DFT (r2SCAN) predicts that monoclinic CaPt2Sb2 in No. 11 has a principal EFG component Vzz at the Ca site of 2.69 ×10²¹ V/m², an EFG asymmetry parameter η at the Ca site of 0.63, a magnitude of the Ca quadrupole coupling constant of 2.66 MHz and a Ca NQR frequency ν_NQR (highest line) of 0.545 MHz. DFT (r2SCAN) gives cubic La3Pd20Si6 in No. 225 a principal EFG component Vzz at the Si site of 1.32 ×10²¹ V/m² and an EFG asymmetry parameter η at the Si site of 0.00.